Computed values

## monoclinic Ca₆As₂PBr₃ (C2/m)
r2SCAN+rVV10 shifted to the HSE06 gap results
index of refraction at 589 nm for light polarized perpendicular to the ab-plane: 2.53
refractive index for 589 nm light polarised parallel to the b-axis: 2.67
refractive index na at 589 nm: 2.67

## Al2(SeO4)3 (R-3), (01-12) surface, ending in half a plane of O over half a plane of O and O, from the bulk band edges
DFT (r2SCAN) results
E_vac − E_VBM: 9.54 eV

## tetragonal ZrRu₄Ga₃ (P4/mmm)
TM results
average volume per atom: 14.3 Å^3/atom

## cubic MgAg₂Cd (Fm3̄m)
DFT (r2SCAN) results
Tc with μ* = 0.10: 0.00 K
Tc with μ* = 0.16: 0.00 K